Calculated properties

r²SCAN+D3(BJ) run on C3H3ClN2O3 [#11] finished: cell volume per atom = 11.2 A^3/atom
r²SCAN run on Cu3 Ge4 Ir1 Y2 [#115] finished: cell volume per atom = 17.0 A^3/atom
r²SCAN run on Pd2Tl3 [P-3m1] finished: cell volume per atom = 22.2 A^3/atom
SevenNet-0 (machine-learned potential) run on ordered In2STe1.5Se0.5 [#1], +2% biaxial strain in the (010) plane finished: cell volume per atom = 34.7 A^3/atom
r²SCAN run on Bi4Mg(P2O7)4 [P1] finished: cell volume per atom = 14.4 A^3/atom
GGA-PBEsol run on Co1 K2 P1 [#38] finished: cell volume per atom = 24.9 A^3/atom
PET-OMat-S (machine-learned potential) run on Li3ErBi2 [P-3m1] finished: cell volume per atom = 22.7 A^3/atom
r²SCAN+rVV10 run on α-krypton difluoride [#139] finished: cell volume per atom = 17.9 A^3/atom
r²SCAN run on CaLa2GeN [P4/mmm] finished: cell volume per atom = 24.3 A^3/atom
r²SCAN run on Sc2TaNbO8 [P2] finished: cell volume per atom = 11.7 A^3/atom
r²SCAN run on TaGa2 [Cmcm] finished: cell volume per atom = 16.0 A^3/atom
GGA-PBEsol run on In4 N1 Sb3 [#121] finished: cell volume per atom = 28.5 A^3/atom
r²SCAN run on Ag2 La1 Y1 [#123] finished: cell volume per atom = 25.6 A^3/atom
PET-MAD-S 1.6 (machine-learned potential) run on Ag1 As1 Ga2 S2 [#119] finished: cell volume per atom = 22.2 A^3/atom
r²SCAN run on Bi16 Ni1 O56 Pt1 Ti14 [#5] finished: cell volume per atom = 12.9 A^3/atom
vdW-DF-cx run on Li1 P1 Sn1 [#166] finished: cell volume per atom = 20.5 A^3/atom